Calculated properties

PET-OMat-S (machine-learned potential) gives orthorhombic SnGe (I2_12_12_1, no. 24) a unit cell volume (16 atoms) of 479.7 Å³. DFT (PBEsol) gives TiV2C2 (R-3m) a unit cell volume (hexagonal axes) of 155.2 Å³ and a number of atoms in the cell of 15. MACE-MPA-0 (machine-learned potential) predicts that InAl2NP2 (Imm2) has a unit cell volume of 221.0 Å³ and a number of formula units Z of 2. TM predicts that InAl5N4As2 (R3) has a unit cell volume (hexagonal axes) of 564.9 Å³ and a number of formula units Z of 3. BEEF-vdW predicts that tetragonal PdHfAg (P4/nmm, no. 129) has a unit cell volume of 111.7 Å³, a number of formula units Z of 2 and a volume per atom of 18.62 Å³. mBEEF gives tetragonal AgKBr2 (P4/nmm, no. 129) a unit cell volume (8 atoms) of 272.6 Å³ and a volume per atom of 34.07 Å³. MS-B86bl gives tetragonal Au5MgP (P4/mmm, no. 123) a unit cell volume (Z = 1) of 122.0 Å³ and a volume per atom of 17.43 Å³. PET-OMAD-S (machine-learned potential) predicts that Re2Zn (I4/mmm) has a unit cell volume (6 atoms) of 84.39 Å³. r2SCAN+rVV10 gives rhombohedral lead diselenide (R-3m, no. 166) a unit cell volume (hexagonal axes) of 711.7 Å³ and a number of formula units Z of 9. SCAN gives cubic Ru2HfZr (Fm-3m, no. 225) a unit cell volume of 270.4 Å³, a number of formula units Z of 4 and a volume per atom of 16.90 Å³. DFT (PBEsol) predicts that rhombohedral CaSrAsI (R3m, no. 160) has a unit cell volume (hexagonal axes, 12 atoms) of 387.4 Å³. PET-OMAD-S (machine-learned potential) predicts that wakefieldite (yttrium vanadate) has a unit cell volume of 315.2 Å³, a number of formula units Z of 4 and a volume per atom of 13.13 Å³. PET-OMAD-S+D3(BJ) (machine-learned potential) gives CsSnBiBr6 (P-31c) (remark: doubtful: it relaxed to a cell whose proportions differ from the given one's by over 8%) a unit cell volume of 691.6 Å³, a number of atoms in the cell of 18 and a volume per atom of 38.42 Å³. r2SCAN+rVV10 gives monoclinic GaY5Te5 (C2/m, no. 12) a unit cell volume (Z = 2) of 681.1 Å³ and a volume per atom of 30.96 Å³. r2SCAN+rVV10 predicts that triclinic Pr4Ca3C2Br10 (P-1, no. 2) has a unit cell volume (Z = 1) of 555.0 Å³ and a volume per atom of 29.21 Å³. mBEEF gives hexagonal MoTi4CN2 (P-6m2, no. 187) a unit cell volume of 91.82 Å³ and a number of atoms in the cell of 8. DFT (r2SCAN) gives tetragonal PdTiSi (P4/nmm, no. 129) a unit cell volume of 90.26 Å³, a number of atoms in the cell of 6 and a volume per atom of 15.04 Å³. r2SCAN+rVV10 gives cubic CdCs6Br8 (Fm-3m, no. 225) a unit cell volume (Z = 4) of 2849 Å³. DFT (PBE) gives monoclinic hafnium dioxide (P2_1/c, no. 14) a unit cell volume of 137.6 Å³ and a number of atoms in the cell of 12. rev-vdW-DF2 gives orthorhombic Cd4SSe2Te (Pmm2, no. 25) a unit cell volume of 190.7 Å³, a number of atoms in the cell of 8 and a volume per atom of 23.84 Å³. MACE-MPA-0 (machine-learned potential) predicts that Rh8FeCo (Cmmm) has a unit cell volume (Z = 2) of 275.5 Å³ and a volume per atom of 13.78 Å³. BLYP predicts that orthorhombic TiTaSi2 (Cmmm, no. 65) has a unit cell volume of 130.2 Å³ and a number of atoms in the cell of 8. PET-OMat-S (machine-learned potential) predicts that rhombohedral yttrium orthocobaltite (R-3c, no. 167) has a unit cell volume (hexagonal axes) of 311.8 Å³ and a number of atoms in the cell of 30. r2SCAN+rVV10 gives tetragonal AuCs2I6Br (I4/mmm, no. 139) a unit cell volume of 863.4 Å³ and a number of formula units Z of 2.